First-principles data

| compound | space group | theory | metalens zone efficiency at 365 nm [%] |
|---|---|---|---|
| InAl2N3 | Cmc21, orthorhombic | Meep, on r2SCAN with the gap of HSE06 | 80.5 |